When RuNi2Pt2Pd in P4mm is calculated with DFT (r2SCAN) (remark: doubtful), the unit cell volume is 80.43 Å³ and the number of atoms in the cell is 6.
When VCo3Te4 in P-43m is calculated with rSCAN, the cell volume (Z = 1) is 177.4 Å³.
We ran DFT (r2SCAN) on V4Se3S in P-6m2 and found that its volume of the unit cell (8 atoms) is 142.2 Å³.
We ran PET-OMat-S (machine-learned potential) on Ge6S2SeTe3 in C2/m and found that its volume of the conventional unit cell (24 atoms) is 576.4 Å³.
We ran DFT (r2SCAN) on Ti3O4F in Immm and found that its unit cell volume (16 atoms) is 170.9 Å³.
When Ag2CuMnO4 in C2 is calculated with DFT-PBE, the volume of the conventional unit cell (Z = 4) is 410.2 Å³.
When ScInGaN3 in P3m1 is calculated with DFT (r2SCAN), the conventional cell volume is 67.14 Å³ and the number of formula units Z is 1.
We ran DFT (r2SCAN) on La2Pt4CuSn3 in P-4m2 and found that its cell volume is 217.7 Å³ and its number of atoms in the cell is 10.
We ran DFT (r2SCAN) on Rb3BAs2 in C2/c and found that its unit-cell volume (Z = 4) is 836.9 Å³ and its volume per atom is 34.87 Å³.
When Ga3Al2P3As2 in Imm2 is calculated with SevenNet-l3i5 (machine-learned potential), the volume of the conventional unit cell is 436.4 Å³ and the number of formula units Z is 2.
When perovskite barium zirconium sulfide in Pnma is calculated with DFT (r2SCAN), the unit cell volume (Z = 4) is 495.6 Å³.
When Mg2HfSnO6 in R3 is calculated with r2SCAN+U+rVV10, the cell volume V (hexagonal axes, Z = 3) is 335.1 Å³.